1. hexagonal close-packed Mn: BEEF-vdW volume of the unit cell 21.51 Å³, number of atoms in the cell 2
2. GeGaSbSe (space group P3m1): rev-vdW-DF2 conventional cell volume 109.2 Å³, number of formula units Z 1
3. CaAl2S4 (space group I-4): PET-OMat-S (machine-learned potential) (remark: doubtful: it relaxed to a cell whose proportions differ from the given one's by over 8%) conventional cell volume (14 atoms) 335.7 Å³
4. SbScSeTe2 (space group #160): PBE+D3(BJ) cell volume V (hexagonal axes, 15 atoms) 416.1 Å³, volume per atom 27.74 Å³